First-principles data

HfTaCo2 (Fm-3m) by r2SCAN → volume 15.1 Å^3/atom